Compound & Space group & System & Theory & Remark & Result \\
\hline
silver indium fluoride Ag₅In₂F₁₂ & C2/m & - & r2SCAN & - & magnetisation 0.044 T \\
Ba3Ta2O7 & I4/mmm & - & r2SCAN & - & states at Fermi level with spin-orbit coupling 0.23 per eV per atom \\
Nb-W compound Nb₄W₅ & I4/mmm & (109) surface & r2SCAN & - & work function 4.7 eV \\
Li2MnI5 & Cm & - & r²SCAN+U+rVV10 & - & mean Bader basin volume (Li) 4.3 Å³; mean Bader basin volume (Mn) 13.4 Å³; mean Bader basin volume (I) 50.1 Å³ \\
calcium cobalt vanadium oxide Ca₂CoVO₆ & P2₁/m & - & r²SCAN+U & - & mean electron mass 3.20 m_e \\
C5H8CuO5 & P21/c & - & r²SCAN+rVV10 & - & magnetisation 0.072 T \\
Pr-Pt compound PrPt₅ & P6/mmm & - & r2SCAN & - & bulk modulus 199 GPa \\
Lu3Ru2Ge3 & Cmcm & - & r2SCAN & - & colour CIELAB (L*) 72; colour CIELAB (a*) 2; colour CIELAB (b*) 0.00; colour CIELAB (C*) 2 \\
CsTbP4O12 & P21 & - & r2SCAN & - & mean electron mass 0.56 m_e \\
cesium lanthanum hafnium selenide Cs₂La₂HfSe₆ & C2/m & - & r²SCAN+rVV10 shifted to the HSE06 gap & - & refractive index at 589 nm (perpendicular to the ab plane) 2.32; refractive index at 589 nm (along a) 2.55; refractive index at 589 nm (along b) 2.56 \\
KAlH4P4O14 & P-1 & - & r²SCAN+rVV10 shifted to the HSE06 gap & - & onset of direct absorption at 1 per μm 8.71 eV; calculated onset above band gap 0.89 eV; onset of direct absorption at 10 per μm 9.71 eV; direct absorption at 589 nm 0.00 per μm; efficiency of an ideal solar cell 0.5 μm thick by direct absorption 0.0 % \\
Ti-Pd-Sn compound Ti₆PdSn & Pm-3 & - & r2SCAN & - & bulk modulus 131 GPa \\
BaSrTi2O6 & P4mm & +1.6% biaxial strain in the (001) plane, other dimensions held & r2SCAN & - & energy relative to the unstrained cell 7.685 meV/atom; mean in-plane stress, positive in tension 6.391 GPa \\
CdTiP₂O₈ & C2/m & - & r2SCAN & - & electron mass (along b) 1.4 m_e; electron mass (at 13° from the normal to the ab plane) 14 m_e; electron mass (at 13° from a) 36 m_e \\
sodium gallium oxide Na₅GaO₄ & Pbca & - & r2SCAN & - & electrons per atom (filled shells, Ga 4s) 0.7; band centre from the valence band top (filled shells, Ga 4s) -7.34 eV; electrons per atom (filled shells, Ga 4p) 0.9; band centre from the valence band top (filled shells, Ga 4p) -2.17 eV; electrons per atom (filled shells, O 2p) 5.2; band centre from the valence band top (filled shells, O 2p) -0.94 eV \\
Mg2NF & R-3m & - & r2SCAN & - & mean Bader basin volume (Mg) 5.1 Å³; mean Bader basin volume (N) 18.4 Å³; mean Bader basin volume (F) 15.4 Å³ \\
interface between Pd(111) and polar orthorhombic hafnia-type ZrO₂(110) & - & - & r²SCAN+rVV10 with HSE06 band edges & - & electron barrier 2.85 eV \\
sodium lithium actinium phosphide NaLi₂AcP₂ & P-3m1 & - & PBEsol & - & elastic constant C13 26.06 GPa; elastic constant C33 95.33 GPa; elastic constant C44 46.54 GPa; Poisson's ratio (Hill average) 0.185; longitudinal speed of sound in a polycrystal 4.894 km/s; transverse speed of sound in a polycrystal 3.044 km/s \\
Al₃InP₃N & Pmm2 & - & r2SCAN & - & volume 18 Å³/atom \\
La-Ag-Au compound La₂Ag₃Au₄ & Fmmm & - & r2SCAN & - & field gradient Vzz (La) 5.26 ×10²¹ V/m²; quadrupole coupling size (La) 26.2 MHz; highest NQR line (La) 5.61 MHz \\
Al₄Pd₂CaSrSi₂ & C2 & ε_biax = -2.4% in the (100) plane & r2SCAN & - & calculated band gap 0.0 eV \\
ordered Ba₃Sb₀.₅P₁.₅ & P2₁/m & - & r²SCAN+rVV10 & - & rms displacement along one axis at 0 K (Ba) 0.043 Å; rms displacement along one axis at 0 K (Sb) 0.044 Å; rms displacement along one axis at 0 K (P) 0.060 Å \\
zirconium indium aluminum carbide Zr₄InAlC₂ & P-6m2 & - & r2SCAN & metallic, and in good metals electrons carry most of the heat & electronic thermal conductivity by Wiedemann Franz at 300 K 38 W/(m K); bulk over shear modulus 1.38; longitudinal sound speed 6.42 km/s; transverse sound speed 3.90 km/s; mean sound speed 4.30 km/s; Debye temperature 490 K; minimum lattice thermal conductivity 1.2 W/(m K) \\
PtBi₈Ge₇Se₂₀ & Cm & - & r²SCAN+rVV10 & - & energy of formation -0.3 eV/atom \\